Calculations on silicon(IV) oxide (space group Ama2) with PBEsol yield a unit cell volume of 368.7 Å³ and a number of atoms in the cell of 24.
Calculations on Zr5AlSb3 (space group P63/mcm) with SevenNet-l3i5 (machine-learned potential) yield a unit cell volume of 385.9 Å³ and a number of formula units Z of 2.
With HSE06+D3, we obtain for C$_{2}$H$_{8}$CdI$_{2}$N$_{4}$S$_{2}$ (space group P2$_{1}$/c) a unit cell volume of 1217 Å³ and a number of formula units Z of 4.
Calculations on Zr2Ga (space group P63/mmc) with r²SCAN yield a unit cell volume (6 atoms) of 119.7 Å³.
With rVV10, we obtain for Nb$_{5}$SeO (space group Cmmm) a unit cell volume of 518.6 Å³, a number of formula units Z of 4 and a volume per atom of 18.52 Å³.
With MS0, we obtain for Sr3MgO (space group Pm-3m) a unit cell volume of 151.8 Å³ and a number of atoms in the cell of 5.
With r²SCAN, we obtain for Ga$_{3}$CuLa$_{3}$ (space group C2/m) a unit cell volume (28 atoms) of 709.0 Å³.
With PBE, we obtain for Pd$_{2}$Cr$_{4}$B (space group Fd-3m) a unit cell volume (Z = 16) of 1426 Å³.
Calculations on InReNbTa (space group P4/nmm) with r²SCAN yield a unit cell volume of 149.0 Å³ and a number of formula units Z of 2.
With r²SCAN+rVV10, we obtain for LiSbTe2 (space group R-3m) a unit cell volume (hexagonal axes, Z = 3) of 336.8 Å³ and a volume per atom of 28.07 Å³.
With r²SCAN, we obtain for ZnCs3F5 (space group I4/mcm) a unit cell volume (Z = 4) of 800.3 Å³ and a volume per atom of 22.23 Å³.
With PBEsol, we obtain for sodium lanthanum titanate (space group P4/mmm) a unit cell volume (10 atoms) of 116.2 Å³.